## tetragonal Nb8CN4 (P4/mmm), chlorine-for-carbon substitution, 1 of 4 replaced
DFT (r2SCAN) results
density of states within about 0.4 eV of the Fermi level: 0.571 states/eV per atom

## interface of BaxSr1−xTiO3 (x = 0.5) with SrHfxSn1−xO3 (x = 0.5) on LaScO3(001)
a dielectric-dependent hybrid+SOC results
hole barrier from the first layer into the second: 1.099 eV
computed first layer's gap: 3.129 eV
computed second layer's gap: 6.797 eV